{"compound": "tetragonal tantalum metal", "space_group": "P42/mnm, tetragonal", "expt.": "Ta (Im-3m): linear thermal expansion coefficient = 6.6 10⁻⁶/K (fibre); Ta (bcc, Im-3m): linear thermal expansion coefficient = 6.3 10⁻⁶/K", "method": "r²SCAN", "αa (300 K) [ppm/°C]": 3.9, "linear thermal expansion coefficient αb at 300 K [ppm/°C]": 3.9, "coefficient of thermal expansion (CTE) in the c direction at 300 K [ppm/°C]": 8.2}